First-principles data

compound; symmetry; theory; remark; E_f [eV/atom]; experiment
TiRu4Al3; P4/mmm; SCAN; -; -0.91; -
ordered CGe0.4Si0.6; R3m, #160; LAK; doubtful: it includes the strain energy of another functional's geometry; 0.67; -
MnAm6Si2S14; P3, #143; r2SCAN meta-GGA; -; -1.63; -
HgGaS2; I4/mcm; r2SCAN meta-GGA; -; -0.49; -
K2NiF4-type Sr2RuO4; -; DFT (PBEsol); -; -2.23; -
Sc2MgIr3; Cmmm, #65; r2SCAN meta-GGA; -; -0.90; -
Ba3Ga3Si2; Cmcm, #63; r2SCAN meta-GGA; -; -0.52; -
Pt6InSb; P4/mmm, #123; r2SCAN meta-GGA; -; -0.33; -
PbMg4S3Se2; Imm2, #44; r2SCAN meta-GGA; -; -1.33; -
Ti2GaSi3; Amm2, #38; r2SCAN meta-GGA; -; -0.53; -
ZrI3; Pmmn, #59; MS2; -; -1.01; ZrI3 (phase not stated): formation enthalpy -397.48 kJ/mol (298 K)
SrPdP; P63/mmc; DFT (PBEsol); -; -1.03; -
Ti2Au2NiCuZn2; P-4m2, #115; DFT-LDA; doubtful: it includes the strain energy of another functional's geometry; -0.31; -
Ti2Pt3Cu2; C2/m; r2SCAN meta-GGA; -; -0.69; -
Cu2Zn7Ga2; C2/m, #12; r2SCAN meta-GGA; -; 0.01; -
Ca3Cr2Si3O12; Ia-3d; r2SCAN+U; -; -3.15; formation enthalpy -6034.6 kJ/mol (uvarovite, 298 K)